Simulation summary

Task: estimate the r²SCAN result for orthorhombic Y$_7$B (Amm2) (remark: the magnetic order is undecided).
Answer: net magnetic moment 0.54 μB per atom

Task: estimate the r²SCAN result for rhombohedral MgSiF$_6$ (R$\bar{3}$).
Answer: net magnetic moment 0.00 μB per atom

Q: What does r²SCAN with HSE06 band edges give for interstitial H in MgGeP2 (I-42d) (in the growth that favours it most)?
A: The formation energy with Fermi level in mid gap is 1.50 eV.

Q: What does r²SCAN give for Y5As2O10Cl (C2/m)?
A: The electron mass (at 5° from the normal to the ab plane) is 0.94 m_e, the electron mass (along b) is 1.4 m_e and the electron mass (at 5° from a) is 4.8 m_e.

Task: estimate the r²SCAN result for a neutral Ti vacancy in Ti3NbN4 (Pm-3m) (Ti-rich).
Answer: unrelaxed formation energy 3.16 eV and change of net moment 0.0 μB

Task: estimate the r²SCAN result for rhombohedral CaCd$_3$(CO$_3$)$_4$ (R32).
Answer: energy above hull 26 meV/atom, cohesive energy 5.20 eV/atom and density 4.27 g/cm³

Task: estimate the r²SCAN result for cubic Si$_3$N$_4$ (at 300 K).
Answer: frequency below which heat is carried in 100 nm grains (50%) 271 cm-1 and frequency below which heat is carried in 100 nm grains (90%) 543 cm-1

Task: estimate the r²SCAN result for trigonal CsNaPuF$_6$ (P$\bar{3}$1c).
Answer: cohesive energy 4.64 eV/atom, density 4.27 g/cm³ and formation energy with spin-orbit coupling -3.502 eV/atom

Task: estimate the r²SCAN+U+rVV10 result for monoclinic AgMnF4·4H2O (P21/m, no. 11).
Answer: effective density of valence states at 300 K 7.5e+20 per cm³, distance to the next valence band of its spin 0.34 eV and distance to the valence top of the other spin 0.01 eV

Q: What does r²SCAN+U give for rhombohedral K$_4$MnF$_6$ (R$\bar{3}$c)?
A: The formation energy is -2.98 eV per atom.

Q: What does r²SCAN give for orthorhombic MnRu$_3$ (Imm2)?
A: The resistivity times mean free path along worst axis is 15.1 ×10⁻¹⁶ Ω m².

Q: What does r²SCAN give for cubic PrTl$_3$ (Pm$\bar{3}$m)?
A: The permittivity at 633 nm (ε1) is -16 and the permittivity at 633 nm (ε2) is 21.

Q: What does r²SCAN give for trigonal RaBPO$_5$ (P3$_2$21)?
A: The electrons per atom (filled shells, B 2p) is 1.1, the band centre from the valence band top (filled shells, B 2p) is -6.33 eV, the electrons per atom (filled shells, P 3p) is 1.1, the band centre from the valence band top (filled shells, P 3p) is -5.21 eV, the electrons per atom (filled shells, O 2p) is 5.1 and the band centre from the valence band top (filled shells, O 2p) is -3.02 eV.

Task: estimate the r²SCAN + SOC result for KLi2As (Pmmn).
Answer: undoped Seebeck coefficient (a, 600 K) 353 μV/K, undoped Seebeck coefficient (a, 900 K) 253 μV/K, undoped Seebeck coefficient (b, 600 K) -663 μV/K, undoped Seebeck coefficient (b, 900 K) -473 μV/K, undoped Seebeck coefficient (c, 600 K) -1094 μV/K and undoped Seebeck coefficient (c, 900 K) -772 μV/K

Task: estimate the GGA-PBEsol result for the (110) surface of tetragonal TaCuZn$_2$ (P4mm) (5.9 Å film).
Answer: surface energy 1.94 J/m²

Task: estimate the r²SCAN result for LaPtAuGa2 (P4/nmm).
Answer: resistivity rise at 300 K 0.34 % per K, resistivity at 77 K 9.1 μΩ cm, resistivity of 8nm wire along best of three axes at 300 K 41 μΩ cm, current weighted mean free path at 300 K 3.5 nm, Drude lifetime at 300 K 5.6 fs and electronic thermal conductivity by Wiedemann Franz at 300 K 18 W/(m K)

Task: estimate the r²SCAN result for rhombohedral Rb$_2$TlGa$_3$F$_{12}$ (R$\bar{3}$m).
Answer: volume 15.7 Å³ per atom

Task: estimate the HSE result for monoclinic Sn$_2$HfF$_8$ (C2/m) (remark: doubtful).
Answer: mean electron effective mass 1.03 electron masses

Task: estimate the r²SCAN result for La3Pt8Al (R3m).
Answer: states at the Fermi level per eV per atom of its element (La 5d) 0.62, states at the Fermi level per eV per atom of its element (La 4f) 0.087, states at the Fermi level per eV per atom of its element (Pt 5d) 0.34 and states at the Fermi level per eV per atom of its element (Al 3p) 0.83

Task: estimate the GGA-PBEsol result for rhombohedral RbBrF$_2$ (R$\bar{3}$m).
Answer: volume 27.0 Å³ per atom

Task: estimate the HSE06+D3 result for alpha-CF$_4$ (C2/c).
Answer: theoretical band gap 11.85 eV

Task: estimate the r²SCAN+rVV10 result for monoclinic RhVTe$_4$ (Cm).
Answer: plasma frequency 1.91 eV, rms Fermi velocity 2.65 ×10⁵ m/s, resistivity times mean free path 39.4 ×10⁻¹⁶ Ω m², lowest plasma frequency 1.16 eV, highest plasma frequency 2.60 eV and resistivity times mean free path along best axis 21.4 ×10⁻¹⁶ Ω m²

Q: What does r²SCAN give for orthorhombic NbPtAu (Cmcm)?
A: The mean Bader basin volume (Nb) is 13.2 Å³, the mean Bader basin volume (Pt) is 19.1 Å³ and the mean Bader basin volume (Au) is 17.8 Å³.

Task: estimate the r²SCAN + SOC result for hole carriers in monoclinic BaSr$_3$Zr$_4$O$_{12}$ (Pm).
Answer: Seebeck coefficient at 600 K (doping 1e+18 per cm³) 843 μV/K, Seebeck coefficient at 600 K (doping 1e+19 per cm³) 645 μV/K, Seebeck coefficient at 600 K (doping 1e+20 per cm³) 447 μV/K and Seebeck coefficient at 600 K (doping 1e+21 per cm³) 250 μV/K

Q: What does WC give for hexagonal LiSrAs (P6$_3$/mmc)?
A: The hole mass (harmonic mean over directions) is 0.202 m_e.

Q: What does r²SCAN give for the (100) surface of monoclinic LaPtAuSn$_2$ (P2$_1$/m)?
A: The work function is 4.16 eV.

Task: estimate the r²SCAN result for K2NbBr2I4 (I4/mmm).
Answer: formation energy -1.32 eV per atom

Q: What does revPBE0 give for trigonal Al$_6$Se$_5$S (P3m1) (at 1.5 GPa)?
A: The theoretical band gap is 2.51 eV.

Q: What does r²SCAN give for tetragonal PbAu$_2$F$_8$ (I422)?
A: The energy above hull is 0.0 meV/atom, the cohesive energy is 3.14 eV/atom, the density is 6.76 g/cm³ and the formation energy with spin-orbit coupling is -1.605 eV/atom.

Task: estimate the r²SCAN result for monoclinic Ba$_4$RhSn (C2/c).
Answer: net spin moment (with spin-orbit coupling) 0.90 μB per formula unit

Task: estimate the r²SCAN result for hexagonal Zr$_2$Fe$_3$Cu (P6$_3$/mmc).
Answer: field gradient Vzz (Cu) -1.24 ×10²¹ V/m², field gradient's asymmetry (Cu) 0.00, quadrupole coupling size (Cu) 6.60 MHz and highest NQR line (Cu) 3.30 MHz

Task: estimate the r²SCAN result for CaYAu4 (Amm2).
Answer: states at Fermi level with spin-orbit coupling 0.51 per eV per atom